Computed values

Q: What does r2SCAN give for orthorhombic Sc₁₂MgCo₅(010) [Immm]?
A: The adsorption energy of H by r2SCAN is -1.08 eV, the adsorption energy of CH3 by r2SCAN is -0.41 eV and the adsorption energy of H less that of CH3 by r2SCAN is -0.67 eV.